First-principles data

- Rh2PdGa3 in P4/mmm, no. 123: r2SCAN ΔHf -0.66 eV/atom
- AlTi3Nb2N3 in P4/mmm, no. 123: r2SCAN volume 12.3 Å^3/atom
- P63/mmc MnBi(10-10) on I4/mmm Ba2ZnN2(001), fit 2: r²SCAN+rVV10 (remark: this method failed a lab check: work of separation) W_sep 0.722 J/m²
- FeP2O7 in C2/m, no. 12: HSE06 maximum absolute site-projected moment within Fe spheres 4.03 Bohr magnetons, maximum absolute site-projected moment within O spheres 0.57 Bohr magnetons
- Sr2Ta2O7 in Cmcm, no. 63, free holes: HSE06 + spin-orbit coupling max. power factor/τ (T = 300 K) 12 ×10¹⁰ W/(m K² s), max. power factor/τ (T = 600 K) 27 ×10¹⁰ W/(m K² s), max. power factor/τ (T = 900 K) 38 ×10¹⁰ W/(m K² s)
- InBAl3N5 in R3m, no. 160: PBEsol wavenumber of the lowest-lying optical phonon at the Brillouin zone centre (negative if imaginary) 74.98 cm^-1
- NiPO4 in P21/c, no. 14: r²SCAN+U mean Bader effective charge QB of Ni 1.67 e, mean Bader effective charge QB of P 3.88 e, mean Bader effective charge QB of O -1.39 e
- NiMn2O4 in Fdd2, no. 43: r²SCAN+U total magnetic moment per atom 0.00 μ_B/atom; vs experimental value: NiMn2O4 (Fd-3m): saturation moment per atom 0.0943 μB (cation distribution parameter y = 0.80)